Calculated properties

Formula & Symmetry & Theory & Remark & Result \\
\hline
BiInSn$_{6}$Te$_{8}$ & Immm, no. 71 & r2SCAN & - & unit cell volume (Z = 2) 1036 Å³ \\
BaZnSbP & P4/nmm, no. 129 & rev-vdW-DF2 & - & unit cell volume (8 atoms) 207.9 Å³; volume per atom 25.99 Å³ \\
AlB & P63/mmc & r²SCAN+rVV10 & - & unit cell volume (8 atoms) 84.08 Å³ \\
Pb4SeSTe2 & P2/m, #10 & GFN1-xTB (tight binding) & - & unit cell volume 217.3 Å³; number of formula units Z 1 \\
Rb$_{2}$KFe$_{2}$S$_{4}$ & Cmcm, no. 63 & r2SCAN & - & unit cell volume (Z = 4) 985.7 Å³ \\
Cs2CuGaCl6 & Fm-3m & PBE & - & unit cell volume 1052 Å³; number of atoms in the cell 40; volume per atom 26.29 Å³ \\
ScIn$_{2}$S$_{4}$Br & C2/m, no. 12 & PET-MAD-S 1.6 (machine-learned potential) & - & unit cell volume 365.5 Å³; number of formula units Z 2; volume per atom 22.85 Å³ \\
SrAg$_{6}$F$_{8}$ & R-3, no. 148 & PET-MAD-S 1.6 (machine-learned potential) & - & unit cell volume (hexagonal axes, 45 atoms) 701.9 Å³ \\
cubic perovskite BaNbO3 & Pm-3m & r2SCAN & - & unit cell volume 68.90 Å³; number of formula units Z 1 \\
RuCo$_{2}$TiSi$_{4}$ & R-3m, no. 166 & SevenNet-0 (machine-learned potential) & - & unit cell volume (hexagonal axes, 24 atoms) 300.5 Å³ \\
Sn$_{5}$SSe$_{4}$ & I4/mmm, no. 139 & r2SCAN & - & unit cell volume 533.5 Å³; number of formula units Z 2 \\
BaPt$_{3}$Si$_{2}$ & P6/mmm, no. 191 & PBEsol & - & unit cell volume (6 atoms) 109.2 Å³ \\
Ag$_{6}$SiO$_{4}$(SO$_{4}$) & I4$_{1}$/amd, no. 141 & r²SCAN+rVV10 & - & unit cell volume 851.2 Å³; number of formula units Z 4; volume per atom 13.30 Å³ \\
FeCu2Sn4 & I4/mmm & r²SCAN+rVV10 & - & unit cell volume 257.7 Å³; number of atoms in the cell 14 \\
TiAuAl & F-43m, no. 216 & PBEsol & - & unit cell volume 220.3 Å³; number of formula units Z 4 \\
Ir4Sb4TeSe3 & R3 & PET-OMAD-S (machine-learned potential) & - & unit cell volume (hexagonal axes) 731.6 Å³; number of formula units Z 3 \\
Li$_{2}$KInCl$_{6}$ & R-3, no. 148 & MACE-MPA-0 (machine-learned potential) & - & unit cell volume (hexagonal axes, Z = 3) 832.3 Å³ \\
ZrTiCu & I4mm & MS-B86bl & - & unit cell volume 103.6 Å³; number of formula units Z 2 \\
TiO2 & P21/c & r2SCAN & - & unit cell volume (Z = 8) 581.2 Å³; volume per atom 24.22 Å³ \\
Ti2VSi6 & C222 & SevenNet-0 (machine-learned potential) & - & unit cell volume 245.9 Å³; number of formula units Z 2 \\
Bi$_{2}$Al$_{3}$P$_{3}$S$_{3}$ & Pmm2, no. 25 & PET-OMat-S (machine-learned potential) & - & unit cell volume 289.4 Å³; number of atoms in the cell 11 \\
PdSeTe & P3m1, no. 156 & PBE+D3(BJ) & - & unit cell volume (Z = 1) 64.21 Å³ \\
USeO$_{5}$ & P2$_{1}$/m, no. 11 & r²SCAN+D3(BJ)-ATM & - & unit cell volume 212.5 Å³; number of atoms in the cell 14 \\
CsC & Pnma, no. 62 & HSE06 & doubtful: the cell isn't fully relaxed & unit cell volume (Z = 8) 509.0 Å³ \\
ScCu3Zn9 & C2/m & r2SCAN & - & unit cell volume (Z = 2) 363.7 Å³ \\
La$_{2}$RhIn$_{8}$ & P4/mmm, no. 123 & PBEsol & - & unit cell volume 268.0 Å³; number of formula units Z 1; volume per atom 24.36 Å³ \\
CoIn$_{2}$ & Fddd, no. 70 & r2SCAN & - & unit cell volume (48 atoms) 887.0 Å³ \\
chalcostibite copper antimony disulfide & Pnma, no. 62 & PBEsol & - & unit cell volume 320.0 Å³; number of formula units Z 4 \\
AgPaO$_{3}$ & Pnma, no. 62 & HSE06 & - & unit cell volume (Z = 4) 296.0 Å³ \\
Li$_{2}$AuI$_{3}$ & P-42m, no. 111 & r²SCAN+rVV10 & - & unit cell volume 780.7 Å³; number of atoms in the cell 24; volume per atom 32.53 Å³ \\
Y$_{2}$Mg$_{4}$Ga$_{2}$Si & Amm2, no. 38 & r2SCAN & - & unit cell volume (Z = 2) 385.6 Å³ \\
DyCuSn2 & P4/nmm & r2SCAN & - & unit cell volume 177.4 Å³; number of formula units Z 2 \\